Computed values

* alpha-Al2O3, Cl-Y pair (ClO–YAl): r2SCAN meta-GGA lowest energy found at a separation of 3.22 Å relative to the nearest-neighbor pair (charge state +1) 0.23 eV, lowest energy found at a separation of 3.43 Å relative to the nearest-neighbor pair (charge state +1) 0.18 eV, lowest energy found at a separation of 3.56 Å relative to the nearest-neighbor pair (charge state +1) 0.46 eV, lowest energy found at a separation of 3.86 Å relative to the nearest-neighbor pair (charge state +1) 0.33 eV, lowest energy found at a separation of 4.16 Å relative to the nearest-neighbor pair (charge state +1) 0.50 eV, lowest energy found at a separation of 4.33 Å relative to the nearest-neighbor pair (charge state +1) 0.59 eV